Within r2SCAN, orthorhombic PtRhW [No. 44] is found to have a unit-cell volume (6 atoms) of 88.41 Å³.

half-Heusler ZnLiP was studied in PBE, where its unit-cell volume (Z = 4) equals 193.6 Å³.

Within LDA, tetragonal Fe [No. 139] (remark: doubtful) is found to have a unit-cell volume of 19.25 Å³ and a number of atoms in the cell of 2.

Ga2Al2P3As [P3m1] was studied in PBEsol, where its unit-cell volume (8 atoms) equals 167.1 Å³ and its volume per atom equals 20.89 Å³.